ZnCd2C3N6 (space group C2/m, no. 12), -1% biaxial strain in the (010) plane; DFT-PBEsol; total energy per atom referenced to zero strain 1.693 meV per atom; half-trace of the in-plane stress tensor (compression negative) -2.245 GPa
NaTa3O8 (space group Ibam, no. 72), interstitial oxygen (O_i); r2SCAN with HSE06 band edges; no. of unpaired electrons for defect charge +3 1; no. of unpaired electrons for defect charge +2 0.00; no. of unpaired electrons for defect charge 0 0.00; no. of unpaired electrons for defect charge -2 0.00
CoHPO4·H2O (space group R-3, no. 148); r2SCAN+U; θCW -7.0 K
alpha-molybdenum trichloride; r2SCAN+U+rVV10; Mo–Cl nearest-neighbor distance 2.47 Å
Y3Pd (space group Pnma, no. 62); DFT-r2SCAN; mass density 5.48 g/cm^3
indium phosphide, sulfur–silicon complex (S_P–Si_In); DFT-HSE06 (remark: shallow levels aren't counted); highest stable charge state q_max 2 e; lowest stable net charge 1 e
CsPt (space group P63/mmc, no. 194); the RPA on formation and cohesion (on r2SCAN's orbitals); formation energy E_f at the RPA level 0.00 eV atom⁻¹
Cs3ZnBr5 (space group I4/mcm); r2SCAN+rVV10; electron density-of-states effective mass 0.41 m₀; Nc at 300 K 6.5e+18 cm^-3; energy of the next conduction band above the lowest one 0.87 eV; hole mass 4.6 m₀; hole DOS mass mdh 11 m₀; effective density of states in the valence band at 300 K 9.3e+20 cm^-3